| formula | symmetry | case | method | remark | result | measured |
|---|---|---|---|---|---|---|
| Fr2PuO3 | Cmc21, #36 | - | r²SCAN+rVV10 | - | formation energy relative to the convex hull 0.0 meV per atom; density ρ 8.41 g cm⁻³; formation energy with SOC -2.465 eV per atom | - |
| MgCd3Zn2Se6 | P3m1 | - | DFT-PBEsol | - | lowest ω_opt(Γ) (< 0 if imaginary) 22.64 cm-1 | - |
| B20 PdAl | - | T = 600 K | DFT-r2SCAN | metallic, and in good metals electrons carry most of the heat; by r2SCAN, their part is 55 W/(m K) at 300 K; the lattice part leaves out scattering by electrons, so may be too high | κ_L 3.6 W/(m K); isotopically pure lattice thermal conductivity 3.6 W/(m K); lattice thermal conductivity at a crystallite size of 100 nm 2.7 W/(m K); phononic thermal diffusivity 1.3 mm²/s; isochoric heat capacity per unit volume 2.81 MJ/(m³ K); heat-capacity-weighted relative anharmonic linewidth (% of phonon frequency) 3.6 | - |
| Gd6PuO12 | R-3 | - | DFT-r2SCAN | - | formation energy relative to the convex hull 0.0 meV per atom; cohesive energy of the solid 6.82 eV per atom; density ρ 8.27 g cm⁻³; formation energy with SOC -3.605 eV per atom | - |
| BaMn2TiSi2O10 | P21/m | - | r²SCAN+U | - | μ_0M 0.46 T | - |
| HfTaSnC | P-3m1, #164 | - | DFT-r2SCAN | - | average atomic basin volume of hafnium from Bader analysis 13.6 Å³; average atomic basin volume of tantalum from Bader analysis 14.0 Å³; average atomic basin volume of tin from Bader analysis 25.4 Å³; average atomic basin volume of carbon from Bader analysis 12.8 Å³ | - |
| Si0.63Sr0.24B0.13O0.598N0.731 glass | - | - | DFT-r2SCAN | a learned potential made the glass | ε(0) 8.880 | - |
| ML ZrSe2/Re(0001) interface | - | - | r²SCAN+rVV10 | - | unrelaxed work of separation W_sep 1.493 J/m2; interlayer distance 2.405 Å; work function Φ of the contact 4.973 eV | - |
| ZrSi2-type LuGe2 | - | (111) surface plane | DFT-r2SCAN | on (111), next to Ge and Lu | ΔE‡_diss(H2*, r²SCAN) 0.80 eV; r2SCAN E_act for surface dissociation of H2 (gas-phase initial state) 0.585 eV; energy of dissociatively adsorbed H2 with adjacent fragments, using the r²SCAN functional 0.15 eV; TS energy for H2 bond scission calculated with the r2SCAN meta-GGA 0.58 eV | - |
| LaZrO2N | Pnma, #62 | T = 600 K | DFT-r2SCAN | - | κ_L 2.1 W/(m K); isotopically pure lattice thermal conductivity 2.1 W/(m K); lattice thermal conductivity at a crystallite size of 100 nm 1.9 W/(m K); phononic thermal diffusivity 0.77 mm²/s; isochoric heat capacity per unit volume 2.78 MJ/(m³ K); heat-capacity-weighted relative anharmonic linewidth (% of phonon frequency) 7.9 | - |
| VCrP2 | P-3m1, #164 | - | DFT-r2SCAN | - | C11 195 GPa; C12 42.9 GPa; C13 85.9 GPa; C33 287 GPa; C44 162 GPa; C14 5.4 GPa | - |
| AuAlTe2 | P42/m, #84 | - | r²SCAN+rVV10 | - | calculated minimum direct band gap with spin-orbit coupling 2.31 eV | - |
| La2CuAu3Ga4 | P-4m2, #115 | - | DFT-r2SCAN | - | R(450 nm) 48 %; R(550 nm) 56 %; R(633 nm) 58 %; R(650 nm) 58 % | - |
| Ca5PbBr12 | C2/m, #12 | - | r²SCAN+rVV10 | - | in-plane electron effective mass 1.1 m₀; electron effective mass for density of states calculations 1.6 m₀; 300 K effective density of conduction-band states N_C 5e+19 per cm³; spacing of the two lowest CBs 0.56 eV; m_h* 3.6 m₀; in-plane effective mass of holes 3.1 m₀ | - |
| TaCo2Al | P4/mmm | - | DFT-r2SCAN | - | electronic density of states near the Fermi level (within about 0.2 eV) 0.640 states/eV per atom; avg. Fermi velocity v_F 4.147 10⁵ m/s | - |
| CoUSe3 | Pnma, #62 | - | DFT-r2SCAN | - | Co atomic magnetic moment μ(Co) 1.17 μB; U atomic magnetic moment μ(U) 1.97 μB | - |
| Fe2Ni3Rh | Cmmm, #65 | - | DFT-r2SCAN | - | distance between nearest nickel atoms 2.52 Å; minimum Fe–Ni interatomic distance 2.53 Å; minimum Fe–Rh interatomic distance 2.54 Å | - |
| Zr6Sn2O | Fm-3m, #225 | - | DFT-r2SCAN | the magnetic order is undecided | maximum local magnetic moment 0.06 μB; μ_0M 0.06 T; magnitude of the spin polarisation P at the Fermi energy 18 %; energy gain of the FM state over the most stable alternative spin configuration -2.4 meV per magnetic atom | - |
| orthorhombic BaMgF4(010) deposited on cuprite Cu2O(110), fit 2 | - | - | r²SCAN+rVV10 with HSE06 band edges | - | valence band offset of BaMgF4 with respect to Cu2O -5.03 eV; conduction band offset of BaMgF4 with respect to Cu2O 2.48 eV | - |
| Ge3PbC6 | R3m, #160 | - | vdW-DF2 | - | ΔE_f 0.88 eV per atom | - |
| Ba3Pd3Zn2 | Cmcm, #63 | - | DFT-r2SCAN | - | hyperbolic spectral bandwidth Δ(ħω) 0.00 eV; average interband dielectric loss factor ε″ over the 800–2500 nm band 32 | - |
| HfCu2P2 | P-3m1, #164 | - | DFT-r2SCAN | - | ΔE_f -0.71 eV per atom | - |
| Ti3Mn2Rh | P4/mmm, #123 | - | r²SCAN with spin–orbit coupling | - | m_orb(Rh) for M ∥ c 0.005 μB; μ_orb of Rh (spins ∥ a) 0.006 μB | - |
| Al3B5N8 | P-6m2, #187 | - | DFT (LDA) | - | calculated E_gap 2.44 eV | - |
| Sr3RhCmO6 | R-3c, #167 | - | DFT-r2SCAN | - | atomic volume 14.5 Å³ per atom | - |
| Ca2LaNbO6 | Pc, #7 | F substitutional on O, 2a (0.97, 0.47, 0.81) | r²SCAN with HSE06 band edges | further charges may be stable | E_ZPL (hole capture, initial charge 0) 4.22 eV; lattice reorganization energy λ (h⁺ capture, initial q = 0) 1.04 eV; average phonon energy for hole capture in charge state 0 73 meV; lower limit of the Huang-Rhys parameter for hole capture at q = 0 14.4; ΔE_b (classical, nonradiative hole capture, q = 0) 2.41 eV; emission maximum assuming radiative hole capture by a center of charge 0 3.17 eV | - |
| Al2CrO5 | C2/c, #15 | - | r²SCAN+U | - | ΔE_f -2.85 eV per atom | - |
| TaAu4 | I4/mmm, #139 | - | DFT-PBEsol | - | atomic volume 17.0 Å³ per atom | - |
| TaNiB2 | Pnma, #62 | - | DFT-r2SCAN | - | density ρ 11.46 g cm⁻³; E_compound − E_competing phases -49 meV per atom; cohesive energy of the solid 6.92 eV per atom; DOS at the Fermi level 0.21 per eV per atom | TaNiB2 (phase not stated): density = 10.1 g/cm³ |
| PtAlTe4 | C2/m, #12 | - | r²SCAN+rVV10 | - | shear modulus of elasticity 19.8 GPa; Young modulus 52.4 GPa; Poisson's ratio 0.33; density ρ 7.75 g cm⁻³; B 45.5 GPa; universal anisotropy index (5G_V/G_R + K_V/K_R − 6) 4.5 | - |
| MgZn2-type TbOs2 | - | - | DFT-r2SCAN | - | shear modulus of elasticity 48.0 GPa; Young modulus 135 GPa; Poisson's ratio 0.40; density ρ 16.7 g cm⁻³; B 225 GPa; universal anisotropy index (5G_V/G_R + K_V/K_R − 6) 0.13 | - |
| Cs3KCr2Br9 | P-3m1, #164 | - | r²SCAN+U+rVV10 | - | CBM effective mass 1.10 m₀ | - |